{"formula": "cubic CoKF3", "xc": "vdW-DF-cx", "Co spin moment [Bohr magnetons]": 2.46, "experiment": "ordered moment 3.3 μB (perovskite, for Co)"}